DFT results

We ran PBE0 on La incorporated on the Zr sublattice in m-ZrO2 (remark: the host may rearrange around La_Zr(+1)) and found that its (1+/0) charge transition level above the VBM is 0.74 eV.
When Si incorporated on the P sublattice in Zn7P10 [Fdd2] (crystallographic site 16b, atomic coordinates (0.05, 0.37, 0.6)) is calculated with hybrid DFT (HSE06) (remark: further charges may be stable), the (1+/1-) charge transition level above the VBM is 0.49 eV and the (1+/1-) charge transition level below the CBM is 1.63 eV.
When Li incorporated on the Mg sublattice in MgHg2Se3 [Imm2] is calculated with hybrid DFT (HSE06), the (0/1-) charge transition level above the VBM is 0.03 eV and the (0/1-) charge transition level below the CBM is 0.94 eV.
When H in an interstitial position in skippenite (Bi2TeSe2) [R-3m] is calculated with r2SCAN+rVV10 with HSE06 band edges, the (1+/1-) charge transition level above the VBM is 0.95 eV and the (1+/1-) charge transition level below the CBM is 0.24 eV.
When a N vacancy in Cd(CH4N2S)2(SCN)2·2H2O [P-1] is calculated with DD-RSH-CAM, the (2-/3-) charge transition level above the VBM is 4.80 eV and the (2-/3-) charge transition level below the CBM is 1.66 eV.
When Sb incorporated on the Te sublattice in 2H-MoTe2 is calculated with r2SCAN+rVV10 with HSE06 band edges (remark: further charges may be stable), the (0/1-) charge transition level above the VBM is 0.08 eV and the (0/1-) charge transition level below the CBM is 1.11 eV.
When Fe incorporated on the Hf site in a-Hf0.1667Si0.1667O0.6667 (avg. over sites) is calculated with hybrid DFT (HSE06) (remark: this method failed its lab check; a learned potential made the glass), the (2-/3-) charge transition level above the VBM is 5.85 eV, the (2-/3-) charge transition level below the CBM is 0.09 eV, the (1+/1-) charge transition level above the VBM is 1.23 eV and the (1+/1-) charge transition level below the CBM is 4.71 eV.
When an O interstitial in NaPr(SeO4)2 [P-1] is calculated with r2SCAN with HSE06 band edges (remark: 4f levels left out), the (1-/2-) charge transition level above the VBM is 3.42 eV and the (1-/2-) charge transition level below the CBM is 2.36 eV.
We ran hybrid DFT (HSE06) on Nd incorporated on the Zn sublattice in ordered Mg0.125Zn0.875O [Cm] (2a (0.09, 0, 0.67)) (remark: further charges may be stable; 4f levels left out) and found that its (1+/0) charge transition level above the VBM is 2.77 eV and its (1+/0) charge transition level below the CBM is 0.04 eV.
When a Cu-on-In antisite defect in AgCuIn2S4 [I-42m] is calculated with hybrid DFT (HSE06), the (1-/2-) charge transition level above the VBM is 0.99 eV and the (1-/2-) charge transition level below the CBM is 0.10 eV.
When F incorporated on the O site in a-Hf0.1818Si0.1818N0.1818O0.4545 (avg. over sites) is calculated with hybrid DFT (HSE06) (remark: this method failed its lab check in oxides; a learned potential made the glass; the carrier often lies away from the defect), the (1+/0) charge transition level above the VBM is 3.70 eV and the (1+/0) charge transition level below the CBM is 0.68 eV.
When Cl incorporated on the O sublattice in β-V2O5 [P21/m] (2e (0.68, 0.25, 0.0)) is calculated with hybrid DFT (HSE06) (remark: further charges may be stable), the (1+/0) charge transition level above the VBM is 2.09 eV and the (1+/0) charge transition level below the CBM is 0.80 eV.
We ran hybrid DFT (HSE06) on H in an interstitial position in Zn2SnSiAs4 [I-4] and found that its (1+/1-) charge transition level above the VBM is 0.90 eV and its (1+/1-) charge transition level below the CBM is 0.47 eV.
When a Bi-on-Er antisite defect in ErBi2O4Cl [P4/mmm] is calculated with r2SCAN with HSE06 band edges (remark: further charges may be stable; 4f levels left out), the (2+/1+) charge transition level above the VBM is 0.72 eV, the (2+/1+) charge transition level below the CBM is 1.73 eV, the (1+/0) charge transition level above the VBM is 0.81 eV and the (1+/0) charge transition level below the CBM is 1.64 eV.
We ran hybrid DFT (HSE06) on Pt incorporated on the Si site in a-N0.5714Si0.4286 (avg. over sites) (remark: this method failed its lab check in oxides; a learned potential made the glass; the carrier often lies away from the defect) and found that its (1+/0) charge transition level above the VBM is 0.52 eV, its (1+/0) charge transition level below the CBM is 3.68 eV, its (1+/1-) charge transition level above the VBM is 0.86 eV and its (1+/1-) charge transition level below the CBM is 3.35 eV.
When Pr incorporated on the Sr sublattice in tetragonal Sr2MgMoO6 is calculated with hybrid DFT (HSE06) (remark: further charges may be stable; 4f levels left out), the (1+/0) charge transition level above the VBM is 3.18 eV and the (1+/0) charge transition level below the CBM is 0.36 eV.
We ran hybrid DFT (HSE06) on interstitial O in CaSnO3 [R-3] (remark: further charges may be stable) and found that its (0/2-) charge transition level above the VBM is 3.42 eV and its (0/2-) charge transition level below the CBM is 1.38 eV.
When Te on Zn's site in Zn4TeSe3 [R3m] (site 3a at 0 0 0.49) is calculated with DD-RSH-CAM (remark: further charges may be stable), the (1+/0) charge transition level above the VBM is 0.24 eV, the (1+/0) charge transition level below the CBM is 1.76 eV, the (0/1-) charge transition level above the VBM is 1.40 eV, the (0/1-) charge transition level below the CBM is 0.60 eV, the (1-/2-) charge transition level above the VBM is 1.65 eV and the (1-/2-) charge transition level below the CBM is 0.35 eV.
When an O vacancy in ScInO3 [R-3] is calculated with hybrid DFT (HSE06) (remark: further charges may be stable), the (2+/1+) charge transition level above the VBM is 2.84 eV, the (2+/1+) charge transition level below the CBM is 2.04 eV, the (1+/0) charge transition level above the VBM is 2.87 eV and the (1+/0) charge transition level below the CBM is 2.01 eV.
We ran hybrid DFT (HSE06) on an As interstitial in InAsS4 [I-4] (remark: further charges may be stable) and found that its (0/1-) charge transition level above the VBM is 1.69 eV and its (0/1-) charge transition level below the CBM is 1.24 eV.
We ran r2SCAN with HSE06 band edges on O incorporated on the P sublattice in SrAgP [P63/mmc] and found that its (1+/0) charge transition level above the VBM is 0.25 eV, its (1+/0) charge transition level below the CBM is 0.64 eV, its (0/1-) charge transition level above the VBM is 0.44 eV and its (0/1-) charge transition level below the CBM is 0.45 eV.
When a La vacancy in La6WO12 [R-3] is calculated with r2SCAN with HSE06 band edges, the (3+/2+) charge transition level above the VBM is 0.77 eV, the (3+/2+) charge transition level below the CBM is 3.80 eV, the (2+/0) charge transition level above the VBM is 1.31 eV, the (2+/0) charge transition level below the CBM is 3.25 eV, the (2-/3-) charge transition level above the VBM is 2.04 eV and the (2-/3-) charge transition level below the CBM is 2.53 eV.
We ran hybrid DFT (HSE06) on N incorporated on the Te sublattice in LaSb3Te6 [P21/m] (2e (0.6, 0.25, 0.92)) and found that its (0/1-) charge transition level above the VBM is 0.00 eV and its (0/1-) charge transition level below the CBM is 0.83 eV.
When N vacancy in BaSi2O2N2 [Pbcn] is calculated with r2SCAN with HSE06 band edges, the (3+/2+) charge transition level above the VBM is 0.64 eV, the (3+/2+) charge transition level below the CBM is 3.80 eV, the (2+/1+) charge transition level above the VBM is 2.09 eV, the (2+/1+) charge transition level below the CBM is 2.35 eV, the (1+/0) charge transition level above the VBM is 3.40 eV and the (1+/0) charge transition level below the CBM is 1.03 eV.